Calculated properties

Task: estimate the PET-MAD-S 1.6 (machine-learned potential) result for Mo2N (space group P-31m).
Answer: unit cell volume (9 atoms) 109.1 Å³

Q: What does DFT (r2SCAN) give for orthorhombic Re2NiOs (space group #40)?
A: The unit cell volume is 214.6 Å³, the number of formula units Z is 4 and the volume per atom is 13.41 Å³.

Q: What does SevenNet-l3i5 (machine-learned potential) give for orthorhombic V2CrPd (space group #40)?
A: The unit cell volume is 216.6 Å³ and the number of formula units Z is 4.

Task: estimate the r²SCAN+rVV10 result for monoclinic PdPt5Te12 (space group #12).
Answer: unit cell volume 941.8 Å³ and number of atoms in the cell 36

Q: What does r²SCAN+rVV10 give for rhombohedral RbIrS2 (space group #166)?
A: The unit cell volume (hexagonal axes, Z = 3) is 249.4 Å³ and the volume per atom is 20.78 Å³.

Task: estimate the HSE06+D3 result for orthorhombic TiSnSe3 (space group #62).
Answer: unit cell volume (20 atoms) 455.2 Å³

Q: What does DFT (PBE) give for tetragonal Pb2SnTiO6 (space group #123)?
A: The unit cell volume (10 atoms) is 132.7 Å³.

Task: estimate the hybrid DFT (HSE06) result for monoclinic TiNbSbO6 (space group #9).
Answer: unit cell volume 443.5 Å³, number of formula units Z 4 and volume per atom 12.32 Å³

Q: What does DFT (r2SCAN) give for NdGaO3 (space group Pnma)?
A: The unit cell volume is 232.2 Å³, the number of formula units Z is 4 and the volume per atom is 11.61 Å³.

Q: What does r²SCAN+rVV10 give for monoclinic C14H12O10Pb2S2 (space group #14)?
A: The unit cell volume is 860.8 Å³ and the number of atoms in the cell is 80.

Task: estimate the MACE-MPA-0 (machine-learned potential) result for monoclinic FeNi3B4 (space group #8).
Answer: unit cell volume 126.4 Å³ and number of atoms in the cell 16

Task: estimate the DFT (r2SCAN) result for cubic Sc2MgIr (space group #225).
Answer: unit cell volume (16 atoms) 296.5 Å³

Q: What does DFT (r2SCAN) give for K2YAsO4 (space group P2/m)?
A: The unit cell volume is 120.9 Å³ and the number of atoms in the cell is 8.

Q: What does DFT (PBE) give for orthorhombic TaNbCN (space group #44)?
A: The unit cell volume (Z = 4) is 179.9 Å³.

Q: What does r²SCAN+rVV10 give for monoclinic Sr(SH)Cl (space group #12)?
A: The unit cell volume is 409.4 Å³ and the number of atoms in the cell is 16.

Task: estimate the DFT (PBE) result for monoclinic AuIrF7 (space group #15).
Answer: unit cell volume 805.3 Å³ and number of atoms in the cell 36

Q: What does PBE0 give for tetragonal Ba2CaSi4B2O14 (space group #121)?
A: The unit cell volume (92 atoms) is 1236 Å³ and the volume per atom is 13.43 Å³.

Q: What does PET-OMat-S (machine-learned potential) give for trigonal In2GaSb3 (space group #156)?
A: The unit cell volume (6 atoms) is 206.5 Å³.

Q: What does PBEsol+D3 give for triclinic ZnIn3AsTe4 (space group #1)?
A: The unit cell volume is 279.4 Å³ and the number of formula units Z is 1.

Q: What does DFT (r2SCAN) give for monoclinic Sr2MgIn2N4 (space group #12)?
A: The unit cell volume is 592.9 Å³, the number of formula units Z is 4 and the volume per atom is 16.47 Å³.

Q: What does DFT (PBEsol) give for monoclinic Cs2Pb2STe2 (space group #12)?
A: The unit cell volume is 595.9 Å³ and the number of atoms in the cell is 14.

Q: What does DFT (r2SCAN) give for tetragonal Sc3RuAg2 (space group #123)?
A: The unit cell volume (Z = 1) is 112.0 Å³ and the volume per atom is 18.66 Å³.

Task: estimate the SevenNet-l3i5 (machine-learned potential) result for Ag2S (space group Pn-3m).
Answer: unit cell volume (Z = 2) 161.2 Å³

Q: What does MACE-MPA-0 (machine-learned potential) give for Ru2Co (space group P-3m1)?
A: The unit cell volume (3 atoms) is 39.42 Å³.

Task: estimate the DFT (PBEsol) result for tetragonal Zr4FeIr3 (space group #139).
Answer: unit cell volume 273.2 Å³ and number of atoms in the cell 16

Task: estimate the BLYP+U result for NaZnF3 (space group R3c).
Answer: unit cell volume (hexagonal axes, Z = 6) 363.5 Å³

Q: What does DFT (r2SCAN) give for HfPt5Si (space group P4/mmm)?
A: The unit cell volume is 110.6 Å³ and the number of atoms in the cell is 7.

Q: What does DFT (PBEsol) give for hexagonal Cr2N?
A: The unit cell volume is 84.06 Å³ and the number of atoms in the cell is 9.

Task: estimate the DFT (PBEsol) result for trigonal CaPb2Sb2 (space group #164).
Answer: unit cell volume (5 atoms) 164.8 Å³

Task: estimate the MS-PBEl result for orthorhombic LiBaSrCuO4 (space group #47).
Answer: unit cell volume (8 atoms) 116.4 Å³ and volume per atom 14.55 Å³

Task: estimate the r²SCANh result for wurtzite MgSe (space group P63mc).
Answer: unit cell volume (4 atoms) 104.9 Å³

Task: estimate the DFT (PBE) result for tetragonal Ga3As2Sb (space group #119).
Answer: unit cell volume (Z = 2) 311.1 Å³